According to r2SCAN+D3(BJ), MoNbReSe8W [Pmm2, no. 25] has a volume of the unit cell of 246.3 Å³, a number of formula units Z of 1 and a volume per atom of 20.52 Å³.